Computed values

We ran GGA-PBEsol on Lu3NiGa2Zn3 (No. 189) and found that its electronic density of states near the Fermi level (within about 0.2 eV) is 0.628 states/eV per atom.
We ran HISS on Zr2HfN (Immm) (on the lattice of Zr2TiN) and found that its electronic density of states near the Fermi level (within about 0.2 eV) is 0.309 states/eV per atom and its average band velocity magnitude at EF is 5.589 10⁵ m/s.
When the (100) surface of YCu2Ga2 (P4/nmm) (6.1 Å film) is calculated with r²SCAN, the electronic density of states near the Fermi level (within about 0.2 eV) is 0.627 states/eV per atom.
When the (1 0 0) surface plane of Ni4InSn6 (No. 121) (10.1-Å-thick slab) is calculated with BEEF-vdW, the electronic density of states near the Fermi level (within about 0.2 eV) is 0.581 states/eV per atom.
We ran SOGGA on IrNi5Cu4 (No. 123) and found that its electronic density of states near the Fermi level (within about 0.2 eV) is 1.382 states/eV per atom.
We ran rev-vdW-DF2 on TaTi2S4Se2 (No. 156) and found that its electronic density of states near the Fermi level (within about 0.2 eV) is 0.614 states/eV per atom.
When BaZnPb6 (No. 123) is calculated with r²SCAN, the electronic density of states near the Fermi level (within about 0.2 eV) is 0.401 states/eV per atom.
When W3Mo4 (I4/mmm) is calculated with LDA (remark: doubtful), the electronic density of states near the Fermi level (within about 0.2 eV) is 0.522 states/eV per atom.
When W2Rh2CuAl3 (No. 99) (at the lattice parameters of W2Ag2CuAl3) is calculated with LAK, the electronic density of states near the Fermi level (within about 0.2 eV) is 0.498 states/eV per atom.
When SrPbCu2As2 (No. 164) is calculated with r²SCAN, the electronic density of states near the Fermi level (within about 0.2 eV) is 0.181 states/eV per atom.
We ran GGA-PBEsol on SrMg2Cu2 (I4/mmm) and found that its electronic density of states near the Fermi level (within about 0.2 eV) is 0.565 states/eV per atom, its Voigt–Reuss–Hill shear modulus is 19.03 GPa, its Young's modulus E in the Hill approximation is 50.29 GPa, its elastic modulus C11 is 64.49 GPa, its elastic modulus C12 is 35.93 GPa and its elastic modulus C13 is 37.65 GPa.
When PdNiSi2 (No. 31) (at the lattice parameters of CoNiSi2) is calculated with rSCAN, the electronic density of states near the Fermi level (within about 0.2 eV) is 0.253 states/eV per atom.
When FeNi5 (Cmmm) (+4.5% uniaxial strain along [001]) is calculated with mBEEF, the electronic density of states near the Fermi level (within about 0.2 eV) is 0.633 states/eV per atom, the near-EF spin polarization is -53.73 % and the largest single-site spin moment (m_max) is 3.117 μB.
When Ti2Nb2WRu3 (P4mm) is calculated with r2SCAN+SOC, the electronic density of states near the Fermi level (within about 0.2 eV) is 0.482 states/eV per atom.
When the (1 0 0) surface plane of CaPt2Ga2 (No. 129) (4.1-Å-thick slab) is calculated with GGA-PBEsol (remark: doubtful), the electronic density of states near the Fermi level (within about 0.2 eV) is 0.313 states/eV per atom.
We ran HISS+SOC on ZrMg2Ga (No. 139) and found that its electronic density of states near the Fermi level (within about 0.2 eV) is 0.562 states/eV per atom and its average band velocity magnitude at EF is 5.392 10⁵ m/s.
We ran HSE06 on the (1 0 0) surface plane of Sr6InAl (No. 139) (8.6-Å-thick slab) and found that its electronic density of states near the Fermi level (within about 0.2 eV) is 0.759 states/eV per atom.
When CdGaBiTe (No. 160) (at the lattice parameters of CdAlBiTe) is calculated with GGA-PBEsol, the electronic density of states near the Fermi level (within about 0.2 eV) is 0.046 states/eV per atom.
When CuNi3Au3In3 (No. 156) is calculated with AM05, the electronic density of states near the Fermi level (within about 0.2 eV) is 0.471 states/eV per atom.
When IrAgZnGa (No. 216) is calculated with HSE06, the electronic density of states near the Fermi level (within about 0.2 eV) is 0.309 states/eV per atom and the average band velocity magnitude at EF is 10.23 10⁵ m/s.
We ran MGGAC on TiNi3In2 (No. 123) and found that its electronic density of states near the Fermi level (within about 0.2 eV) is 0.346 states/eV per atom.
When Mg2ScPd3 (No. 123) is calculated with r²SCAN, the electronic density of states near the Fermi level (within about 0.2 eV) is 0.444 states/eV per atom.
We ran GGA-PBEsol on RhCu2Al (No. 216) and found that its electronic density of states near the Fermi level (within about 0.2 eV) is 0.427 states/eV per atom, its average band velocity magnitude at EF is 6.523 10⁵ m/s, its elastic modulus C11 is 175.1 GPa, its elastic modulus C12 is 185.5 GPa and its elastic modulus C44 is 110.1 GPa.
We ran WC on SrAu2Sn2 (I4/mmm) (on the lattice of SrAu2Al2) and found that its electronic density of states near the Fermi level (within about 0.2 eV) is 0.371 states/eV per atom.
We ran HSEsol on Hf3RuRh2 (No. 123) and found that its electronic density of states near the Fermi level (within about 0.2 eV) is 0.457 states/eV per atom.
We ran GGA-PBEsol on MoRhPt2Al4 (No. 99) and found that its electronic density of states near the Fermi level (within about 0.2 eV) is 0.586 states/eV per atom.
We ran GGA-PBEsol on Cu2ZnGeSTe3 (Cm) (-1.2% biaxial strain in the (001) plane) and found that its electronic density of states near the Fermi level (within about 0.2 eV) is 0.081 states/eV per atom, its E_strain is 1.657 meV atom⁻¹ and its mean in-plane stress σ∥ (positive = tensile) is -0.879 GPa.
When the (0001) surface of Fe2Co2Al (R-3m) (4.1 Å film) is calculated with PBEsol+SOC, the electronic density of states near the Fermi level (within about 0.2 eV) is 0.721 states/eV per atom, the largest single-site spin moment (m_max) is 2.825 μB and the largest magnitude of the atomic orbital moment μL is 0.061 μB.
When VBAsO (P4/nmm) is calculated with vdW-DF-cx, the electronic density of states near the Fermi level (within about 0.2 eV) is 0.435 states/eV per atom, the near-EF spin polarization is 86.03 % and the largest single-site spin moment (m_max) is 2.289 μB.
We ran LDA on TiMnS4 (No. 10) and found that its electronic density of states near the Fermi level (within about 0.2 eV) is 0.314 states/eV per atom, its near-EF spin polarization is -26.09 % and its largest single-site spin moment (m_max) is 2.594 μB.
When TiAl2 (Cmmm) (-1% biaxial strain in the (100) plane) is calculated with HSE03, the electronic density of states near the Fermi level (within about 0.2 eV) is 0.318 states/eV per atom, the E_strain is 2.420 meV atom⁻¹ and the mean in-plane stress σ∥ (positive = tensile) is -2.517 GPa.
We ran optB88-vdW on GaAlNP (No. 115) and found that its electronic density of states near the Fermi level (within about 0.2 eV) is 0.075 states/eV per atom.